First-principles data

formula & space group & theory & remark & magnetic moment [μB per formula unit] \\
\hline
Ti2FeGe2 & C2/m & DFT (r2SCAN) & - & 0.00 \\
YbMn2Sn2 & I4/mmm & MS-B86bl & not the ground state; 4f moments left out & 7.86 \\
Cr3Ir5 & Cmmm & DFT (r2SCAN) & - & 0.65 \\
HfNb4C4 & I4/m & DFT (r2SCAN) & - & 0.00 \\
BaLaDyMgSe2S3 & Cmc21 & DFT-PBE & 4f moments left out & 0.00 \\
SrIr2GeSi & I4mm & DFT (r2SCAN) & - & 0.00 \\
PdHfS4 & P-3m1 & r²SCAN+rVV10 & - & 0.00 \\
Pt8NiPd & P4/m & DFT (r2SCAN) & doubtful: the run may have ended in a false, metastable or unconverged electronic or spin state; another spin order may be lower & 2.96 \\
MnRuIr4 & Pmmm & DFT (r2SCAN) & - & 0.00 \\
YAlSeS2 & Pnma & r²SCAN+rVV10 & - & 0.00 \\
VSe2 (vanadium(IV) selenide) & P-3m1 & DFT-PBE & not the ground state; doubtful & 0.30 \\
Rb2CuMnI6 & Cm & r²SCAN+U+rVV10 & - & 4.0 \\
MgIn2HfSe4 & P2/m & r²SCAN+rVV10 & - & 0.00 \\
KLaCo2O6 & P4/mmm & vdW-DF & another spin order may be lower & 4.63 \\
Rb2P2S6 & Immm & r²SCAN+rVV10 & - & 0.00 \\
AgPdCl2F4 & P-1 & DFT (r2SCAN) & - & 0.99 \\
Ba2NF & R-3m & r²SCANh & - & 0.00 \\
CrF6 (chromium(VI) fluoride) & R-3 & r²SCAN+rVV10 & - & 0.00 \\
CsRb2TcBr8 & P2/m & r²SCAN+rVV10 & - & 0.00 \\
ScMo3B6 & Amm2 & DFT (r2SCAN) & - & 0.00 \\
B20 manganese monogermanide & - & DFT-PBEsol & other calculations of this phase find no net moment & 1.90 \\
Pt2S3 (platinum sesquisulfide) & Pmmn & r²SCAN+rVV10 & - & 0.00 \\
Fe13Ir3 & Pm-3m & DFT (r2SCAN) & - & 38.9 \\
L12 Ni3Fe & Pm-3m & DFT-PBE & - & 4.73 \\
Hf4GeN3 & P63/mmc & r²SCAN+rVV10 & - & 0.00 \\
TiCrN2 & P3m1 & DFT-PBE & another spin order may be lower & 2.21 \\
MnFeAu4Ag12 & P-1 & hybrid DFT (HSE06) & another spin order may be lower & 8.19 \\
WCo3 & I4/mmm & DFT-PBEsol & other calculations of this phase find no net moment & 1.62 \\
VCu8 & I4/mmm & DFT-PBEsol & not the ground state & 2.28 \\
PbVF6 & R-3 & DFT-PBEsol & another spin order may be lower & 1.00 \\
Ca2RhSi2 & C2/m & DFT (r2SCAN) & - & 0.00 \\
Mn3In2O8 & C2/m & r²SCAN+U & - & 3.00 \\